Computed values

r2SCAN+rVV10 run on CH5ClNO3PZn (space group P21/c) finished: effective mass of electrons = 0.68 mₑ
TASK run on Mg2Zn3S4Se (space group I-4m2) finished: effective mass of electrons = 0.28 mₑ
r2SCAN+rVV10 run on C8H12O2 (space group P-1) finished: effective mass of electrons = 7.20 mₑ
PBEsol run on ScCuSnS3 (space group Cmc21) (remark: doubtful) finished: effective mass of electrons = 0.75 mₑ